| compound | space group | system | method | result |
|---|---|---|---|---|
| Fe5Ge4 | I4/m | - | r²SCAN | magnetic moment per atom 1.1 Bohr magnetons per atom |
| Sc5As2S | Pnma | - | r²SCAN | V/N 19 Å^3/atom |
| CO2 (carbon dioxide) | Pbcn | at 4.5 GPa | TASK | computed minimum direct energy gap 9.122 eV |
| PuRhGa | P-62m | - | r²SCAN | mean Bader charge on plutonium atoms 1.24 e; mean Bader charge on rhodium atoms -1.21 e; mean Bader charge on gallium atoms -0.03 e |
| Mg2Ag9Ga | P4/mmm | - | r²SCAN | partial DOS of Ag 4d states at EF per eV and Ag atom 0.040; partial DOS of Ga 4s states at EF per eV and Ga atom 0.085; partial DOS of Ga 4p states at EF per eV and Ga atom 0.61 |
| TaRu3Ge2 | P4/mmm | +0.8% uniaxial strain along [001] | PBEsol | a-axis length 2.983 Å; cell parameter along the c axis 9.529 Å; density ρ 12.32 g/cc; average distance from each atom to its closest neighbor 2.602 Å; shortest center-to-vertex distance in the Ge coordination polyhedron 2.561 Å; maximum distance from Ge to its first-shell neighbors 2.609 Å |
| IrCu5 | R32 | -2.25% biaxial strain in the (10-10) plane, other dimensions held | LDA | density of states N(E) averaged over approximately EF ± 0.2 eV 0.443 states/eV per atom |
| Co4(CN2)N3 | P-4m2 | double counting: fixed, bands: r2scan, kelvin: 600 | r2SCAN+DMFT at 600 K with a fixed double counting | magnetic-ion character at the poorer band edge in DMFT, set to 0 if gapless or if a wide band determines the gap 0.00 % |
| Na5Ca2 | R-3m | - | PBEsol | magnetic moment per atom 0.0 Bohr magnetons per atom |
| RbNa2SbSeS3 | Cm | - | PET-OMAD-S+D3(BJ) (machine-learned potential) | minimum optical phonon frequency ω_min at the Γ point (imaginary modes negative) 53.59 cm^-1 |
| Na5H7Se4O18 | P-1 | - | r²SCAN | modulus of rigidity 17.6 GPa; E 45.2 GPa; Poisson's ratio σ 0.28; density ρ 3.02 g/cc; bulk modulus of elasticity 34.5 GPa; elastic anisotropy (universal index) 0.39 |
| Zn3TeO6 (zinc orthotellurate) | C2/c | - | r²SCAN | modulus of rigidity 52.5 GPa; E 141 GPa; Poisson's ratio σ 0.35; density ρ 6.07 g/cc; bulk modulus of elasticity 152 GPa; elastic anisotropy (universal index) 0.95 |